Computed values

DFT (r2SCAN) gives Nb5Ru6Pd [Immm] a real part of the relative permittivity at 633 nm of 16 and an imaginary part of the dielectric function at 633 nm of 39.
DFT (r2SCAN) predicts that MgCoPb [P4/nmm] has a V/N of 18.8 Å³ per atom.
r2SCAN+rVV10 with HSE06 band edges gives hexagonal Co (101̄0)/cubic KMgF₃ (100) (remark: this method failed a lab check: a barrier's change between two metals on one substrate) an electron injection barrier of 4.22 eV and a hole injection barrier of 5.57 eV.
r2SCAN+rVV10 gives Th₂HfZr₃Se₆S₆ [P1̄] a net spin moment of 0.00 μB/atom.
r2SCAN+rVV10 gives Rb₂Pb₂S₃ [I2₁3] a formation energy from the elements of -0.92 eV atom⁻¹.
DFT (r2SCAN) predicts that langasite-type Sr₃Ga₃NbSi₂O₁₄ has a distance between the nearest silicon and oxygen atoms of 1.60 Å, a distance between the nearest gallium and oxygen atoms of 1.83 Å, a distance between the nearest niobium and oxygen atoms of 1.99 Å and a distance between the nearest strontium and oxygen atoms of 2.50 Å.
r2SCAN+U predicts that SrMgNiF₆ [P3̄1c] has a highest phonon frequency ω_max of 536 cm-1, a highest LO phonon frequency at Γ of 535 cm-1, an arithmetic mean of the phonon frequencies of 273 cm-1, a Debye temperature θ_D from the average phonon frequency of 523 K, a largest phonon DOS gap of 10 cm-1 and a phonon zero-point energy E_ZP of 50.7 meV/atom.
DFT (r2SCAN) predicts that LiSrP [P63/mmc] has a single-axis rms displacement u_rms (Li, 0 K) of 0.089 Å, a single-axis rms displacement u_rms (Sr, 0 K) of 0.045 Å and a single-axis rms displacement u_rms (P, 0 K) of 0.054 Å.
DFT-PBEsol predicts that In₃AlSb₂As₂ [C2] has a lowest zone-center optical phonon frequency (negative if imaginary) of 45.83 cm-1.
HSE06 + spin-orbit coupling predicts that Bi3AsS6 [Cmc21] has a S_a (undoped, 900 K) of -294 μV/K, an intrinsic Seebeck coefficient along the b axis at 900 K of 484 μV/K and a c-axis Seebeck coefficient α_c (undoped, T = 900 K) of -184 μV/K.
r2SCAN+rVV10 predicts that Cs₃RbHg₂Cl₈ [P3̄m1] has a Rb-site V_zz of -4.61 ×10²¹ V/m², a quadrupole asymmetry parameter for rubidium of 0.00, an abs(C_Q) for Rb of 14.9 MHz and a maximum rubidium nuclear quadrupole resonance (NQR) frequency of 7.44 MHz.
DFT (r2SCAN) predicts that ZnGa4Al15 [P4/mmm] (remark: metallic, and in good metals electrons carry most of the heat) has a bulk-to-shear modulus ratio of 2.97, a longitudinal sound velocity of 5.59 km/s, a shear sound velocity of 2.70 km/s, an average sound speed v_avg of 3.03 km/s, a T_Debye of 358 K and a κ_ph,min of 0.96 W m⁻¹ K⁻¹.